Ge3Te2Se (space group P3m1) was studied in r2SCAN+rVV10 and r2SCAN, where its strongest Raman line equals 95 cm-1, its strongest Raman line percent of area equals 81, its strongest Raman line efficiency equals 2.4e+06 ×10⁻⁹ per cm per sr, its total Raman efficiency equals 2.9e+06 ×10⁻⁹ per cm per sr and its mean electronic permittivity equals 33.54.